DFT results

Ga2CaP2 (space group P6_3/mmc) was studied in r²SCAN, where its Ca c-axis RMS displacement at 298 K equals 0.097 Å, its root-mean-square displacement of calcium perpendicular to the c axis at 298 K equals 0.089 Å, its Ga c-axis RMS displacement at 298 K equals 0.084 Å, its root-mean-square displacement of gallium perpendicular to the c axis at 298 K equals 0.088 Å, its P c-axis RMS displacement at 298 K equals 0.086 Å and its root-mean-square displacement of phosphorus perpendicular to the c axis at 298 K equals 0.079 Å.

Within r²SCAN, TaSr2N3 (space group C2/c) is found to have a √⟨u_a²⟩ of N at 298 K of 0.110 Å, a b-axis RMS displacement of N at 298 K of 0.098 Å and a N c-axis RMS displacement at 298 K of 0.098 Å.

Within r²SCAN, Ca3Al2As4 (space group C2/c) is found to have a √⟨u_a²⟩ of As at 298 K of 0.088 Å, a b-axis RMS displacement of As at 298 K of 0.082 Å and an As c-axis RMS displacement at 298 K of 0.103 Å.

Within r²SCAN, BaPdP2O8 (space group R-3) is found to have an O c-axis RMS displacement at 298 K of 0.103 Å and a root-mean-square displacement of oxygen perpendicular to the c axis at 298 K of 0.085 Å.

Within r²SCAN, perovskite TmLaO3 is found to have a √⟨u_a²⟩ of O at 298 K of 0.092 Å, a b-axis RMS displacement of O at 298 K of 0.102 Å and an O c-axis RMS displacement at 298 K of 0.091 Å.

Ir2MgO6 (space group P4_2/mnm) was studied in r²SCAN, where its Mg c-axis RMS displacement at 298 K equals 0.060 Å, its root-mean-square displacement of magnesium perpendicular to the c axis at 298 K equals 0.068 Å, its Ir c-axis RMS displacement at 298 K equals 0.044 Å, its root-mean-square displacement of iridium perpendicular to the c axis at 298 K equals 0.049 Å, its O c-axis RMS displacement at 298 K equals 0.060 Å and its root-mean-square displacement of oxygen perpendicular to the c axis at 298 K equals 0.071 Å.

Sr2CrOsO6 (space group R-3) was studied in r²SCAN+U, where its Sr c-axis RMS displacement at 298 K equals 0.080 Å, its root-mean-square displacement of strontium perpendicular to the c axis at 298 K equals 0.079 Å, its Cr c-axis RMS displacement at 298 K equals 0.053 Å, its root-mean-square displacement of chromium perpendicular to the c axis at 298 K equals 0.054 Å, its Os c-axis RMS displacement at 298 K equals 0.047 Å and its root-mean-square displacement of osmium perpendicular to the c axis at 298 K equals 0.047 Å.

ThSe2 (space group Pnma) was studied in r²SCAN+rVV10, where its √⟨u_a²⟩ of Th at 298 K equals 0.086 Å, its b-axis RMS displacement of Th at 298 K equals 0.087 Å, its Th c-axis RMS displacement at 298 K equals 0.090 Å, its √⟨u_a²⟩ of Se at 298 K equals 0.088 Å, its b-axis RMS displacement of Se at 298 K equals 0.096 Å and its Se c-axis RMS displacement at 298 K equals 0.088 Å.